{"compound": "Tl3Ca3Se2SCl3", "space_group": "Cm", "method": "DFT (LDA)", "unit cell volume (24 atoms) [Å³]": 649.6}
{"compound": "Bi2Na2Se3S", "space_group": "Imm2", "method": "SevenNet-l3i5 (machine-learned potential)", "unit cell volume (16 atoms) [Å³]": 422.9}